compound & symmetry & functional & calculated E_g [eV] \\
\hline
Rb2Cu2PuTe4 & C2/m & HSE06 & 0.0 \\